ZnInGaTe2Se2 (space group C2)
functional: r2SCAN+rVV10
elastic tensor component C44: 31.0 GPa
elastic tensor component C55: 14.6 GPa
elastic tensor component C66: 28.2 GPa
elastic tensor component C15: -0.1 GPa
elastic tensor component C25: 0.1 GPa
elastic tensor component C35: 1.0 GPa

Fr3UCl6 (space group P21/c)
functional: r2SCAN+U
calculated smallest direct band-gap energy Eg,dir: 2.12 eV
calculated Eg^SOC: 1.86 eV

HgWS2 (space group P-3m1)
functional: r2SCAN+rVV10
theoretical density: 9.27 g/cm³
decomposition energy ΔEd (compound minus competing phases): 21 meV per atom
crystal binding energy relative to isolated atoms: 4.49 eV atom⁻¹

NiIn6 (space group P4/mmm)
functional: DFT-r2SCAN
Ni 3d orbital occupancy per atom: 8.9
band center ε_3d − EF of occupied Ni states: -1.81 eV
In 5s orbital occupancy per atom: 1.2
band center ε_5s − EF of occupied In states: -5.00 eV
In 5p orbital occupancy per atom: 1.8
band center ε_5p − EF of occupied In states: -3.60 eV

SrNi2AsP (space group I4mm)
functional: DFT-HSE06
calculated energy band gap: 0.0 eV

TlI-type SnS
functional: HSE06 + spin-orbit coupling
Seebeck coefficient along c at zero doping and T = 300 K: 909 μV/K
Seebeck coefficient along c at zero doping and T = 600 K: 540 μV/K
Seebeck coefficient along c at zero doping and T = 900 K: 409 μV/K

ZnIn2S2Se2 (space group P1), at 4 gigapascals
functional: DFT-HSE06
remark: without LO-TO splitting
ω_max(Γ): 338 cm-1

AgAl5 (space group P-3m1)
functional: DFT-r2SCAN
atomic volume: 16 A^3/atom

Au3AgCu2 (space group P4/mmm), same cell size and shape as Pd3AgCu2
functional: DFT-PBEsol
room-temperature resistivity: 2 μΩ·cm

P-6m2 TaN(10-10) on Pnnm OsP2(101), fit 2
functional: r2SCAN+rVV10
minimum atom–atom distance between film and substrate: 1.80 angstrom
interface dipole: 1.00 eV

CaNaAuGeS4 (space group C2), -4.5% biaxial strain in the (010) plane, other dimensions held
functional: DFT-HSE06
conduction-band effective mass: 0.49 m₀

Cd(NH3)2B6O10N2H6 (space group Fdd2)
functional: r2SCAN+rVV10 shifted to the HSE06 gap
real part of the refractive index for E ∥ a at 589 nm: 1.64
index of refraction along b at a wavelength of 589 nm: 1.63
c-axis refractive index at 589 nm: 1.66

C2H3AgN6O2 (space group P21/c)
functional: r2SCAN+rVV10
elastic tensor component C46: -0.4 GPa

CdZnTe2 (space group I-42d)
functional: r2SCAN+rVV10
E_f: -0.5 eV atom⁻¹

CaY2Te4 (space group Imma), at 300 kelvin
functional: r2SCAN+rVV10
50% thermal conductivity accumulation frequency: 37 cm-1
90% thermal conductivity accumulation frequency: 104 cm-1

TaCuSn2 (space group P4/nmm)
functional: DFT-r2SCAN
E_f: 0.2 eV atom⁻¹

ZnAlPS (space group R3m), (11-20) face, slab thickness = 9.6 Å
functional: DFT-HSE06
VBM depth below vacuum: 6.3 eV

BiGa2S4 (space group P4/nnc), holes
functional: r2SCAN + spin-orbit coupling
thermoelectric power at 300 K and a carrier density of 1e+18 cm⁻³: 667 μV/K
thermoelectric power at 300 K and a carrier density of 1e+19 cm⁻³: 469 μV/K
thermoelectric power at 300 K and a carrier density of 1e+20 cm⁻³: 276 μV/K
thermoelectric power at 300 K and a carrier density of 1e+21 cm⁻³: 111 μV/K

Ca2Ag2Si (space group Immm)
functional: DFT-r2SCAN
calcium electric field gradient (Vzz): 0.95 ×10²¹ V/m²
asymmetry parameter η of the Ca EFG tensor: 0.24
Ca quadrupolar coupling constant CQ (absolute value): 0.937 MHz
highest-frequency Ca NQR line: 0.200 MHz
silver electric field gradient (Vzz): 18.6 ×10²¹ V/m²
asymmetry parameter η of the Ag EFG tensor: 0.07

Rb2CrI6 (space group Fm-3m)
functional: r2SCAN+U+rVV10
absolute local spin moment on Cr including SOC: 3.16 μ_B

CaBiO3 (space group R3), at 600 kelvin
functional: DFT-r2SCAN
lattice thermal conductivity along the a axis: 2.0 W/(m K)
lattice thermal conductivity along the b axis: 2.0 W/(m K)
c-axis phonon thermal conductivity kph: 1.9 W/(m K)

KNaPbS2 (space group C2/m)
functional: r2SCAN+rVV10 shifted to the HSE06 gap
n(589 nm) at 41° from the a axis: 2.24
index of refraction along b at a wavelength of 589 nm: 2.38
refractive index (589 nm, 40° from c): 2.44

C4H7NO6P2S2 (space group P-1)
functional: r2SCAN+rVV10
me* (24° from a*): 3.2 m₀
electron mass 13° off the [011] direction: 5.3 m₀
electron effective mass at 26° from the normal to the ac plane: 16 m₀

CaNi3ZnC (space group P6/mmm)
functional: DFT-r2SCAN
calculated energy band gap: 0.0 eV